Computed values

AuSiF6 in P-1 by DFT (r2SCAN) => closest Si–F contact distance 1.64 Å, closest Au–F contact distance 2.13 Å
Tl3Zn2VF9 in P-3m1 by r2SCAN+U => closest Zn–F contact distance 2.05 Å, closest V–F contact distance 2.11 Å, closest Tl–F contact distance 2.92 Å
SrHf3N4 in P6_3/mmc by DFT (r2SCAN) => closest Hf–N contact distance 2.20 Å, closest Sr–N contact distance 2.61 Å
AgCu2GaSe4 in Pmn21 by DFT (r2SCAN) => closest Cu–Se contact distance 2.38 Å, closest Ga–Se contact distance 2.42 Å, closest Ag–Se contact distance 2.58 Å
Cr5Rh6Ga in Immm by DFT (r2SCAN) => closest Rh–Ga contact distance 2.57 Å, closest Cr–Rh contact distance 2.59 Å
Ti3Zn2Al in P4/mmm by DFT (r2SCAN) => closest Ti–Zn contact distance 2.78 Å, distance between nearest aluminum atoms 2.80 Å
KCuF3 in P4/mbm by r2SCAN+U => closest Cu–F contact distance 1.88 Å, closest K–F contact distance 2.85 Å
La3PtAg2In3 in P-62m by DFT (r2SCAN) => closest Pt–In contact distance 2.88 Å, closest Ag–In contact distance 3.00 Å, closest La–Pt contact distance 3.11 Å
Sr2CuCl6 in P21/c by r2SCAN+rVV10 => closest Cu–Cl contact distance 2.28 Å, closest Sr–Cl contact distance 2.93 Å
La2Rh3Au4 in Fmmm by DFT (r2SCAN) => distance between nearest rhodium atoms 2.70 Å, distance between nearest gold atoms 2.79 Å, closest La–Au contact distance 3.17 Å
Y6Ru2Ag in Immm by DFT (r2SCAN) => distance between nearest ruthenium atoms 2.52 Å, closest Y–Ru contact distance 2.72 Å, closest Ru–Ag contact distance 3.08 Å, closest Y–Ag contact distance 3.11 Å
Sr(PF6)F in P-1 by DFT (r2SCAN) => closest P–F contact distance 1.59 Å, closest Sr–F contact distance 2.41 Å
CrFe2AlB4 in Pmmm by DFT (r2SCAN) => distance between nearest boron atoms 1.73 Å, closest Fe–B contact distance 2.13 Å, closest Cr–B contact distance 2.23 Å, closest Al–B contact distance 2.25 Å
FrAgF3 in I4/mcm by DFT (r2SCAN) => closest Ag–F contact distance 2.07 Å, closest Fr–F contact distance 3.18 Å
Li5URh6 in Cmmm by DFT (r2SCAN) => closest Li–Rh contact distance 2.51 Å, closest U–Rh contact distance 2.52 Å
BaCdSbF in P4/nmm by r2SCAN+rVV10 => closest Ba–F contact distance 2.67 Å, closest Cd–Sb contact distance 2.93 Å
Ag2NCl3 in C2/m by r2SCAN+rVV10 => distance between nearest nitrogen atoms 1.09 Å, closest Ag–Cl contact distance 2.47 Å
C6H12N2O7Te in P-1 by r2SCAN+rVV10 => closest O–Te contact distance 1.91 Å
RbCO2N4 in C2/c by DFT (r2SCAN) => closest O–N contact distance 1.25 Å, distance between nearest nitrogen atoms 1.31 Å, closest C–N contact distance 1.35 Å, closest Rb–O contact distance 2.85 Å
BaSrAgGe3 in Fmmm by DFT (r2SCAN) => distance between nearest germanium atoms 2.50 Å, closest Ag–Ge contact distance 2.53 Å, closest Ba–Ge contact distance 3.44 Å, closest Sr–Ge contact distance 3.49 Å
CoRu3As8 in P2/m by DFT (r2SCAN) => closest Co–As contact distance 2.36 Å, closest Ru–As contact distance 2.45 Å
YPt4Sn12 in Im-3 by DFT (r2SCAN) => closest Pt–Sn contact distance 2.66 Å, closest Y–Sn contact distance 3.56 Å
Li4CuTeO6 in C2 by DFT (r2SCAN) => closest Te–O contact distance 1.90 Å, closest Cu–O contact distance 1.99 Å, closest Li–O contact distance 2.03 Å
TaMoC in P3m1 by DFT (r2SCAN) => closest Mo–C contact distance 2.13 Å, closest Ta–C contact distance 2.17 Å